formula  symmetry  functional  remark  magnetization M [Bohr magnetons per atom]
NaCrF$_3$  C2/c  r2SCAN+U  the magnetic order is undecided  0.80
RbSrSb  P4/nmm  r2SCAN+rVV10  -  0.00
Th$_2$MgSi$_2$  P4/mbm  PBEsol  -  0.00
Li$_3$PCl$_6$  R3  r2SCAN+rVV10  -  0.00
YCuO$_3$  P6$_3$/mmc  r2SCAN+rVV10  -  0.00
CaAu  Pm-3m  r²SCAN  -  0.00
Sr$_3$Os$_2$Tc$_2$O$_{12}$  P-4m2  r2SCAN+rVV10  -  0.00
RbFe2OCl5  P-1  r2SCAN+U  -  0.00
EuAgBi  P63/mmc  r2SCAN+rVV10  -  2.33
Ta$_2$CrCAs  Cmcm  r²SCAN  -  0.00
K$_2$LiAlP$_2$  P-4m2  HSEsol  -  0.00
WNi$_3$C  Pm-3m  PBE  -  0.31